r2SCAN+rVV10 gives ReRhAs2Te2 [Pc, monoclinic] a magnetic moment per formula unit of 0.00 μB.
DFT-r2SCAN predicts that La2TiFeO6 [P4/mmm] (remark: another spin order may be lower) has a magnetic moment per formula unit of 3.90 μB.
DFT-r2SCAN gives Pt2NpSi2 [P4/nmm, tetragonal] (remark: the magnetic order is undecided) a magnetic moment per formula unit of 0.00 μB.
DFT-r2SCAN predicts that Pd13Ge2 [C2/m, monoclinic] has a magnetic moment per formula unit of 0.00 μB.
r2SCAN+U predicts that NiAgF4 [P21/c, monoclinic] has a magnetic moment per formula unit of 0.00 μB.
DFT-r2SCAN predicts that Zn2VO7I [Pc, monoclinic] has a magnetic moment per formula unit of 0.00 μB.
DFT-r2SCAN predicts that RhNiSb6 [C2/m, monoclinic] has a magnetic moment per formula unit of 0.00 μB.
DFT-PBEsol gives Bi5Sc6Te [C2/m, monoclinic] a magnetic moment per formula unit of 0.00 μB.
DFT-r2SCAN gives InFeF6 [R-3m, rhombohedral] (remark: not the ground state) a magnetic moment per formula unit of 5.00 μB.
DFT-r2SCAN gives CrTiAs [P-62m, hexagonal] a magnetic moment per formula unit of 2.10 μB.
DFT-r2SCAN predicts that BaCl2·H2O [Pnma] has a magnetic moment per formula unit of 0.00 μB.
HSEsol predicts that BaHgSe2 [Pmc21] has a magnetic moment per formula unit of 0.00 μB.
r2SCAN+rVV10 gives Ga2In3RbTe8 [C2/m, monoclinic] a magnetic moment per formula unit of 0.00 μB.
DFT (LDA) predicts that wurtzite MnTe [P63mc] (remark: not the ground state) has a magnetic moment per formula unit of 4.90 μB.
DFT-r2SCAN predicts that Ru2MgO6 [P321, trigonal] has a magnetic moment per formula unit of 0.01 μB.
DFT-r2SCAN gives Au2BaSb2 [I4/mmm, tetragonal] a magnetic moment per formula unit of 0.00 μB.
DFT-r2SCAN predicts that MoSrF6 [I4/m, tetragonal] (remark: other calculations of this phase find no net moment) has a magnetic moment per formula unit of 2.0 μB.
DFT-PBEsol predicts that AlNiCoNb [F-43m, cubic] (remark: doubtful; other calculations of this phase find no net moment) has a magnetic moment per formula unit of 0.54 μB.
r2SCAN+D4 predicts that 2H-TaTe2 [P63/mmc, hexagonal] has a magnetic moment per formula unit of 0.00 μB.
DFT-r2SCAN predicts that Ga2CaS4 [Fddd, orthorhombic] has a magnetic moment per formula unit of 0.00 μB.
r2SCAN+U+rVV10 predicts that MnCuCs2Br6 [Cmc21, orthorhombic] has a magnetic moment per formula unit of 4.0 μB.
r2SCAN+U gives Cu2K6O5 [C2/m, monoclinic] a magnetic moment per formula unit of 0.00 μB.
DFT-PBEsol predicts that LiGaH4 [Cmcm] has a magnetic moment per formula unit of 0.00 μB.
DFT-PBEsol gives RhHfSi [Pnma, orthorhombic] a magnetic moment per formula unit of 0.00 μB.
DFT-PBEsol predicts that CuIr [Pm-3m, cubic] (remark: another spin order may be lower) has a magnetic moment per formula unit of 0.52 μB.
PBE+U gives CoScBaF7 [C2/c, monoclinic] (remark: another spin order may be lower) a magnetic moment per formula unit of 3.0 μB.
DFT-r2SCAN predicts that Ti3CaO7 [Pnma, orthorhombic] has a magnetic moment per formula unit of 0.00 μB.
DFT-HSE06 gives MgPt4Ni4 [I4/mmm] (remark: another spin order may be lower) a magnetic moment per formula unit of 4.92 μB.
DFT (LDA) gives SnCo2Pt5 [I4/mmm, tetragonal] (remark: another spin order may be lower) a magnetic moment per formula unit of 4.40 μB.
r2SCAN+rVV10 gives TaCaO2N [Cc, monoclinic] a magnetic moment per formula unit of 0.00 μB.
DFT-r2SCAN gives Au4BiP10 [R3m] a magnetic moment per formula unit of 0.00 μB.
DFT-r2SCAN predicts that Nb2BiTbO8 [C2, monoclinic] (remark: 4f moments left out) has a magnetic moment per formula unit of 0.00 μB.